DFT results

Formula, Space group, Theory, Result
CaMg3, Fm-3m, r2SCAN meta-GGA, mean atoms-in-molecules (AIM) charge on Ca 1.17 e; mean atoms-in-molecules (AIM) charge on Mg -0.39 e
monoclinic I₄MnRb₂, P2₁/m, r²SCAN+U+rVV10, mean atoms-in-molecules (AIM) charge on Rb 0.84 e; mean atoms-in-molecules (AIM) charge on Mn 1.14 e; mean atoms-in-molecules (AIM) charge on I -0.71 e
SrCaZnGe, F-43m, r2SCAN meta-GGA, mean atoms-in-molecules (AIM) charge on Sr 1.28 e; mean atoms-in-molecules (AIM) charge on Ca 1.34 e; mean atoms-in-molecules (AIM) charge on Zn -0.76 e; mean atoms-in-molecules (AIM) charge on Ge -1.86 e
hexagonal scandium monoxide (ScO), P6₃/mmc, r2SCAN meta-GGA, mean atoms-in-molecules (AIM) charge on Sc 1.53 e; mean atoms-in-molecules (AIM) charge on O -1.53 e
RbAmW2O8, C2/c, r2SCAN meta-GGA, mean atoms-in-molecules (AIM) charge on Rb 0.88 e; mean atoms-in-molecules (AIM) charge on Am 2.23 e; mean atoms-in-molecules (AIM) charge on W 3.07 e; mean atoms-in-molecules (AIM) charge on O -1.16 e
triclinic C₈H₁₆LiNO, P1̄, r²SCAN+rVV10, mean atoms-in-molecules (AIM) charge on Li 0.88 e; mean atoms-in-molecules (AIM) charge on C 0.15 e; mean atoms-in-molecules (AIM) charge on O -1.16 e; mean atoms-in-molecules (AIM) charge on N -1.12 e; mean atoms-in-molecules (AIM) charge on H 0.01 e
monoclinic AgBi₂, C2/m, r²SCAN+rVV10, mean atoms-in-molecules (AIM) charge on Ag -0.08 e; mean atoms-in-molecules (AIM) charge on Bi 0.04 e
triclinic Mn₂O₂₄P₆TiV₃, P1, r²SCAN+U, mean atoms-in-molecules (AIM) charge on Mn 1.63 e; mean atoms-in-molecules (AIM) charge on Ti 2.49 e; mean atoms-in-molecules (AIM) charge on V 2.16 e; mean atoms-in-molecules (AIM) charge on P 3.90 e; mean atoms-in-molecules (AIM) charge on O -1.49 e
Rb3KVCl6, R-3c, r²SCAN+U+rVV10, mean atoms-in-molecules (AIM) charge on Rb 0.86 e; mean atoms-in-molecules (AIM) charge on K 0.84 e; mean atoms-in-molecules (AIM) charge on V 1.44 e; mean atoms-in-molecules (AIM) charge on Cl -0.81 e
monoclinic HfNa₂Se₃, C2/m, r2SCAN meta-GGA, mean atoms-in-molecules (AIM) charge on Na 0.86 e; mean atoms-in-molecules (AIM) charge on Hf 2.15 e; mean atoms-in-molecules (AIM) charge on Se -1.29 e
monoclinic GeSe₅Y₆, C2/m, r2SCAN meta-GGA, mean atoms-in-molecules (AIM) charge on Y 1.71 e; mean atoms-in-molecules (AIM) charge on Ge -2.28 e; mean atoms-in-molecules (AIM) charge on Se -1.60 e
δ-lanthanum metaborate, -, r2SCAN meta-GGA, mean atoms-in-molecules (AIM) charge on La 2.27 e; mean atoms-in-molecules (AIM) charge on B 2.44 e; mean atoms-in-molecules (AIM) charge on O -1.60 e
triclinic Fe₂Li₆O₇, P1̄, r²SCAN+U, mean atoms-in-molecules (AIM) charge on Li 0.89 e; mean atoms-in-molecules (AIM) charge on Fe 1.91 e; mean atoms-in-molecules (AIM) charge on O -1.31 e
orthorhombic CuGa₅Ti₆, Cmmm, r2SCAN meta-GGA, mean atoms-in-molecules (AIM) charge on Ti 0.99 e; mean atoms-in-molecules (AIM) charge on Cu -0.97 e; mean atoms-in-molecules (AIM) charge on Ga -1.00 e
BeSe, P-3m1, r²SCAN+rVV10, mean atoms-in-molecules (AIM) charge on Be 1.64 e; mean atoms-in-molecules (AIM) charge on Se -1.64 e
Sr2MnPtO6, I4/m, r²SCAN+U, mean atoms-in-molecules (AIM) charge on Sr 1.63 e; mean atoms-in-molecules (AIM) charge on Mn 1.97 e; mean atoms-in-molecules (AIM) charge on Pt 1.65 e; mean atoms-in-molecules (AIM) charge on O -1.15 e